We ran GGA-PBEsol on CsCl-type InRh [Pm-3m] and found that its conventional cell volume (2 atoms) is 32.47 Å³ and its volume per atom is 16.24 Å³.

We ran r²SCAN on NaSrSbO4 [P2_1/c, #14] and found that its conventional cell volume (Z = 4) is 385.0 Å³ and its volume per atom is 13.75 Å³.

When GdPdAl [Pnma, #62] is calculated with r²SCAN, the conventional cell volume (12 atoms) is 241.8 Å³.

When Ti2BC [P2_1/m, #11] is calculated with GGA-PBEsol, the conventional cell volume is 82.35 Å³ and the number of atoms in the cell is 8.